Computed values

[r²SCAN+rVV10] monoclinic RuWO6 [No. 3]: total spin moment = 0.00 μB per formula unit
[r2SCAN] ScCuSi [P63/mmc]: magnetic moment = 0.00 μB per formula unit